Computed values

In2CuAgSe4 (space group I-42m, No. 121) by PBEsol -> cell volume V 409.5 Å³, number of formula units Z 2, volume per atom 25.59 Å³
Cu2AgCo (space group I4/mmm, No. 139) by PBEsol (remark: not the ground state) -> cell volume V 100.1 Å³, number of formula units Z 2
MoW4Nb (space group P-1, No. 2) by SevenNet-l3i5 (machine-learned potential) -> cell volume V (Z = 1) 98.38 Å³, volume per atom 16.40 Å³
Co2Tl2O7 (space group Fd-3m, No. 227) by r²SCAN -> cell volume V (88 atoms) 941.6 Å³
SnGa2Au2 (space group P-3m1, No. 164) by r2SCAN+rVV10 -> cell volume V (5 atoms) 102.9 Å³, volume per atom 20.57 Å³
InBiTe (space group Pnma, No. 62) by optB88-vdW -> cell volume V 426.7 Å³, number of atoms in the cell 12, volume per atom 35.56 Å³
Al2CdO4 (space group Imma, No. 74) by r²SCAN -> cell volume V (28 atoms) 295.5 Å³
Rh7Nb3 (space group Cmmm, No. 65) by r²SCAN -> cell volume V (Z = 2) 294.8 Å³
Rh2NiMg3 (space group Cmmm, No. 65) by PBEsol -> cell volume V 171.7 Å³, number of formula units Z 2
Bi3SbTe6 (space group Pm) by PBE+D3(BJ) -> cell volume V (10 atoms) 331.7 Å³
WHfSe5 (space group I4mm, No. 107) by PBE -> cell volume V 569.5 Å³, number of formula units Z 2
CuNiCo4 (space group Cm, No. 8) by PBE -> cell volume V 132.5 Å³, number of atoms in the cell 12
Ba3O2(O2) (space group P63/mmc) by r²SCAN -> cell volume V (14 atoms) 323.1 Å³
NbMo3 (space group Cmmm) by PBEsol -> cell volume V (8 atoms) 126.2 Å³
MgHN (space group Ama2, No. 40) by PBEsol+D3(BJ) -> cell volume V 111.7 Å³, number of atoms in the cell 12
TiMoF6 (space group P21/c) by r2SCAN+U -> cell volume V 219.5 Å³, number of atoms in the cell 16
GaNi3La2 (space group P63/mmc, No. 194) by r²SCAN -> cell volume V (Z = 2) 243.0 Å³, volume per atom 20.25 Å³
SnGa2ZnN4 (space group I-42m, No. 121) by LDA -> cell volume V (16 atoms) 194.4 Å³
BeNaSb (space group P63/mmc, No. 194) by r²SCAN -> cell volume V 138.7 Å³, number of atoms in the cell 6
TiSiO4 (space group R3m, No. 160) by r²SCAN -> cell volume V (hexagonal axes) 1465 Å³, number of atoms in the cell 72
Al13Co2Ge (space group Amm2, No. 38) by PBE -> cell volume V (Z = 2) 497.0 Å³, volume per atom 15.53 Å³
MnSrCs2Br6 (space group P-3m1, No. 164) by PBEsol -> cell volume V 367.1 Å³, number of atoms in the cell 10
GeSnSSe3 (space group P1, No. 1) by r2SCAN+rVV10 -> cell volume V 144.2 Å³, number of formula units Z 1, volume per atom 24.04 Å³
Fe6HfP4 (space group P-6m2, No. 187) by r²SCAN -> cell volume V (Z = 1) 129.8 Å³